According to harmonic phonons (r²SCAN+U, with PBEsol+U's Born charges), Li<sub>2</sub>MoO<sub>3</sub> (C2/m, No. 12) has an imaginary soft-mode frequency from r2SCAN with a Hubbard U correction (most negative value, 0 if none) of 0 cm^-1, a maximum phonon frequency ω<sub>max</sub> calculated with r²SCAN+U of 723 cm^-1, a centroid of the r2SCAN+U phonon DOS of 362 cm^-1, a r2SCAN+U top-to-bottom frequency ratio of the first phonon gap (1 if gapless) of 1, a zero-point energy (r2SCAN+U) of 67.4 meV per atom and a vibrational contribution to the entropy at T = 298 K from r2SCAN with a Hubbard U correction of 103.2 J/(mol K).